formula; symmetry; functional; remark; undoped Seebeck coefficient (300 K) [μV/K]; undoped Seebeck coefficient (600 K) [μV/K]; undoped Seebeck coefficient (900 K) [μV/K]
1T-TiS2; P-3m1; r²SCAN with spin–orbit coupling; The undoped crystal's own electrons and holes change the coefficient by 10 μV/K or more up to 10¹⁹ per cm³ at 300 K, up to 10²⁰ at 600 K and up to 10²⁰ at 900 K, and the second set's often at heavier doping and lower temperature too. Those values hang on the gap, and on giving electrons and holes the same relaxation time. r2SCAN usually makes a gap too narrow. HSE06 gives these bands a gap of 0.57 eV; 89; 67; 55